{"compound": "monoclinic ordered KAlSe1.5Te0.5", "space_group": "C2", "system": "lattice fixed to that of Ag2Al2Se3Te", "method": "r2SCAN", "minimum optical phonon frequency ω_min at the Γ point (imaginary modes negative) [cm^-1]": -36.32, "relative permittivity ε_r (electronic contribution, averaged over directions)": 4.971, "long-wavelength index of refraction (isotropic average)": 2.230}
{"compound": "tetragonal LaAg2GeSi", "space_group": "I4mm", "system": "(001) plane strained biaxially by +2.4%", "method": "r2SCAN", "minimum optical phonon frequency ω_min at the Γ point (imaginary modes negative) [cm^-1]": 62.31}
{"compound": "orthorhombic ZrPdGeSi", "space_group": "Pmn2_1", "method": "r2SCAN", "minimum optical phonon frequency ω_min at the Γ point (imaginary modes negative) [cm^-1]": 50.97}
{"compound": "Ca2Mg2Au4AlGa", "space_group": "C222", "method": "PBEsol", "minimum optical phonon frequency ω_min at the Γ point (imaginary modes negative) [cm^-1]": 42.48}
{"compound": "cubic Zr4BN3", "space_group": "Pm-3m", "method": "HSE06", "minimum optical phonon frequency ω_min at the Γ point (imaginary modes negative) [cm^-1]": 208.1}
{"compound": "NaHgSbS4", "space_group": "I-4", "method": "MACE-MPA-0 (machine-learned potential)", "minimum optical phonon frequency ω_min at the Γ point (imaginary modes negative) [cm^-1]": 31.61}
{"compound": "cubic intermetallic Nb3Zn", "space_group": "Pm-3m", "system": "lattice fixed to that of Zr3Zn", "method": "r2SCAN", "minimum optical phonon frequency ω_min at the Γ point (imaginary modes negative) [cm^-1]": 123.3}
{"compound": "hexagonal ordered GaTe0.5Se0.5", "space_group": "P-6m2", "system": "+2.4% strain applied along the [11-20] axis", "method": "vdW-DF2", "minimum optical phonon frequency ω_min at the Γ point (imaginary modes negative) [cm^-1]": 16.21}